compound; space group; theory; remark; result
ZrCoGa; Imma; r2SCAN; -; "volume of the conventional unit cell 185.6 Å³; number of atoms in the cell 12"
theta-Fe4Al13; C2/m; revTPSS; -; "unit-cell volume 1430 Å³; number of formula units Z 6"
Li2NbSbO6; R3; SevenNet-l3i5 (machine-learned potential); -; "volume of the unit cell (hexagonal axes) 353.0 Å³; number of atoms in the cell 30"
NaScZn4As4; P2/m; LDA; -; "unit-cell volume (Z = 1) 185.3 Å³; volume per atom 18.53 Å³"
In3GaPSb3; R3m; PET-OMat-S (machine-learned potential); -; cell volume V (hexagonal axes, 24 atoms) 776.1 Å³
HfNb2V3N6; P312; LDA; -; unit-cell volume (Z = 1) 116.2 Å³
NaPSe3; P-1; PBEsol; -; "volume of the conventional unit cell 251.7 Å³; number of atoms in the cell 10"
Sc3GaN4; R-3m; PET-OMAD-S (machine-learned potential); -; "cell volume V (hexagonal axes) 256.7 Å³; number of atoms in the cell 24"
CsI; P63/mmc; r2SCAN; -; cell volume (4 atoms) 235.8 Å³
Hf2WTiO8; C2/m; PET-MAD-S 1.6 (machine-learned potential); -; "conventional cell volume (24 atoms) 282.2 Å³; volume per atom 11.76 Å³"
HoFe4Bi12; Immm; PBE; -; "cell volume (34 atoms) 903.4 Å³; volume per atom 26.57 Å³"
L21 Co2FeAl; -; SevenNet-0 (machine-learned potential); -; volume of the conventional unit cell (Z = 4) 185.6 Å³
GeSSe; P21/c; PET-OMAD-S+D3(BJ) (machine-learned potential); -; "conventional cell volume 276.3 Å³; number of formula units Z 4"
ThMn2B2; I4/mmm; r2SCAN; -; unit cell volume (Z = 2) 136.4 Å³
AuHgSn8; C222; vdW-DF2; -; "unit-cell volume 636.0 Å³; number of atoms in the cell 20"
Hf2Zn3Si; Fmmm; HSE06; -; "cell volume 786.4 Å³; number of atoms in the cell 48"
RbKBr2F2; Cmcm; PBEsol+D3(BJ); -; "unit cell volume 567.0 Å³; number of formula units Z 4"
Si2Se3S; Fmm2; HISS; doubtful: it relaxed to a cell whose proportions differ from the given one's by over 8%; "volume of the conventional unit cell 516.3 Å³; number of formula units Z 4"
Ti2Ni2IrPdAl2; P-4m2; r2SCAN; -; "cell volume 109.4 Å³; number of atoms in the cell 8"
Hf15RuSi16; Cm; r2SCAN; -; "volume of the conventional unit cell (64 atoms) 1071 Å³; volume per atom 16.73 Å³"
Sb2SiTe5; P2/m; r2SCAN+rVV10; -; "conventional cell volume 532.8 Å³; number of atoms in the cell 16"
Al2GeTe; I-42d; PBEsol; -; "cell volume V (16 atoms) 425.4 Å³; volume per atom 26.59 Å³"
Cr3MnGaAl; P4mm; PBEsol; -; "unit-cell volume 71.42 Å³; number of atoms in the cell 6"
Mg3ZnO4; Pm-3m; r2SCAN; -; "cell volume 75.04 Å³; number of formula units Z 1"
Ga2Al; C2/m; HSE06; -; "cell volume 104.8 Å³; number of formula units Z 2; volume per atom 17.47 Å³"
LiMg2MnO4; C2/c; PBE; -; "volume of the conventional unit cell (32 atoms) 299.8 Å³; volume per atom 9.370 Å³"
YCuCdTe3; R3m; r2SCAN+rVV10; -; "unit cell volume (hexagonal axes) 539.5 Å³; number of atoms in the cell 18; volume per atom 29.97 Å³"
tetragonal SrTiO3; I4/mcm; PBE; -; unit cell volume (20 atoms) 246.1 Å³
Ho2O2S; P-3m1; r2SCAN; -; "unit cell volume 80.20 Å³; number of atoms in the cell 5"
tetragonal CsSnBr3; -; MACE-MPA-0 (machine-learned potential); -; "unit cell volume 405.1 Å³; number of atoms in the cell 10; volume per atom 40.51 Å³"
HgAu2O4; I41/a; r2SCAN+D4; -; cell volume (Z = 4) 366.5 Å³
Pb4S3Se; P4/mmm; MACE-MPA-0 (machine-learned potential); -; "volume of the conventional unit cell 224.4 Å³; number of atoms in the cell 8"